1. MgB4 (space group Pnma): r2SCAN+rVV10 G 119 GPa, elastic modulus (E) 289 GPa
2. Zr4SnC2S (space group P-6m2): r2SCAN meta-GGA G 99.1 GPa, elastic modulus (E) 244 GPa, lateral contraction ratio ν 0.23, volumetric mass density 6.67 g/cm3, hydrostatic bulk modulus 150 GPa, universal anisotropy factor A_U 0.05
3. Y2Zn5Ga (space group Cmcm, No. 63): r2SCAN meta-GGA G 45.0 GPa, elastic modulus (E) 115 GPa, lateral contraction ratio ν 0.27, volumetric mass density 6.45 g/cm3, hydrostatic bulk modulus 83.9 GPa, universal anisotropy factor A_U 0.55
4. Mn3NiP2 (space group Pmc2_1, No. 26): r2SCAN meta-GGA G 68.4 GPa, elastic modulus (E) 167 GPa, lateral contraction ratio ν 0.22, volumetric mass density 6.24 g/cm3, hydrostatic bulk modulus 97.8 GPa, universal anisotropy factor A_U 0.07
5. WAlB (space group Cmcm): r2SCAN meta-GGA G 160 GPa, elastic modulus (E) 395 GPa
6. C11H6ClMnO4S (space group P-1, No. 2): r2SCAN+rVV10 G 5.8 GPa, elastic modulus (E) 14.9 GPa, lateral contraction ratio ν 0.28, volumetric mass density 1.82 g/cm3, hydrostatic bulk modulus 10.0 GPa, universal anisotropy factor A_U 2.1
7. calcium nitride fluoride (Ca2NF) (space group R-3m, No. 166): r2SCAN meta-GGA G 48 GPa, elastic modulus (E) 120 GPa
8. DyCd2 (space group P6/mmm): r2SCAN meta-GGA G 34.8 GPa, elastic modulus (E) 88.1 GPa, lateral contraction ratio ν 0.26, volumetric mass density 8.93 g/cm3, hydrostatic bulk modulus 59.6 GPa, universal anisotropy factor A_U 0.49
9. FeIr5In4 (space group P4/mmm, No. 123): r2SCAN meta-GGA G 69.4 GPa, elastic modulus (E) 187 GPa, lateral contraction ratio ν 0.35, volumetric mass density 15.2 g/cm3, hydrostatic bulk modulus 206 GPa, universal anisotropy factor A_U 1.4
10. Ba2NiRhSn4 (space group Amm2, No. 38): r2SCAN meta-GGA G 24.9 GPa, elastic modulus (E) 65.0 GPa, lateral contraction ratio ν 0.31, volumetric mass density 7.15 g/cm3, hydrostatic bulk modulus 54.6 GPa, universal anisotropy factor A_U 0.95
11. MgAg2Au3 (space group Cmmm, No. 65): r2SCAN meta-GGA G 28.5 GPa, elastic modulus (E) 79.1 GPa, lateral contraction ratio ν 0.39, volumetric mass density 13.3 g/cm3, hydrostatic bulk modulus 116 GPa, universal anisotropy factor A_U 1.4
12. HgZn2S3 (space group Fdd2, No. 43): r2SCAN+rVV10 G 26 GPa, elastic modulus (E) 70 GPa
13. domeykite (tricopper arsenide): r2SCAN meta-GGA G 42.0 GPa, elastic modulus (E) 112 GPa, lateral contraction ratio ν 0.33, volumetric mass density 8.04 g/cm3, hydrostatic bulk modulus 113 GPa, universal anisotropy factor A_U 0.17; vs measured: density = 7.86 g/cm³ (domeykite, calculated from X-ray cell)
14. Nd6IrO12 (space group R-3, No. 148): r2SCAN meta-GGA G 60 GPa, elastic modulus (E) 158 GPa
15. Y3Au2Al7 (space group R-3m): r2SCAN meta-GGA G 64.2 GPa, elastic modulus (E) 158 GPa, lateral contraction ratio ν 0.23, volumetric mass density 6.10 g/cm3, hydrostatic bulk modulus 98.2 GPa, universal anisotropy factor A_U 0.04
16. Ta3Al (space group Cmcm, No. 63): r2SCAN meta-GGA G 82.0 GPa, elastic modulus (E) 215 GPa, lateral contraction ratio ν 0.31, volumetric mass density 13.6 g/cm3, hydrostatic bulk modulus 189 GPa, universal anisotropy factor A_U 0.48
17. Cr2TiS4 (space group C2/m, No. 12): r2SCAN meta-GGA G 55 GPa, elastic modulus (E) 133 GPa
18. TiVF6 (space group R-3, No. 148): r2SCAN+U G 27.4 GPa, elastic modulus (E) 50.8 GPa, lateral contraction ratio ν -0.07, volumetric mass density 3.19 g/cm3, hydrostatic bulk modulus 10.3 GPa, universal anisotropy factor A_U 5.2
19. Sc5Se7 (space group C2/m, No. 12): r2SCAN meta-GGA G 38.6 GPa, elastic modulus (E) 98.6 GPa, lateral contraction ratio ν 0.28, volumetric mass density 4.84 g/cm3, hydrostatic bulk modulus 74.4 GPa, universal anisotropy factor A_U 0.64
20. Ca2MnTiO6 (space group P2_1/c, No. 14): r2SCAN+U G 113 GPa, elastic modulus (E) 284 GPa
21. Ta3Ir4Al (space group P4/mmm): r2SCAN meta-GGA G 129 GPa, elastic modulus (E) 336 GPa, lateral contraction ratio ν 0.30, volumetric mass density 18.3 g/cm3, hydrostatic bulk modulus 286 GPa, universal anisotropy factor A_U 0.23
22. In4SnSb2Se (space group I-42m, No. 121): r2SCAN+rVV10 G 20 GPa, elastic modulus (E) 51 GPa
23. CoAl2Cr3S8 (space group R3m, No. 160): r2SCAN meta-GGA G 46.1 GPa, elastic modulus (E) 119 GPa, lateral contraction ratio ν 0.29, volumetric mass density 3.55 g/cm3, hydrostatic bulk modulus 95.8 GPa, universal anisotropy factor A_U 0.38
24. ZrTi2Ni3PdAs4 (space group Pm, No. 6): r2SCAN meta-GGA G 67.8 GPa, elastic modulus (E) 176 GPa, lateral contraction ratio ν 0.30, volumetric mass density 7.46 g/cm3, hydrostatic bulk modulus 144 GPa, universal anisotropy factor A_U 0.12